DFT results

| Crystal | Symmetry | Theory | Remark | Result |
|---|---|---|---|---|
| Au4Zn2In | Cmcm | r2SCAN meta-GGA | - | average volume per atom 17.8 Å³ per atom |
| orthorhombic Ba5Se4Te | Immm | DFT (PBEsol) | doubtful | average electron effective mass 0.40 mₑ |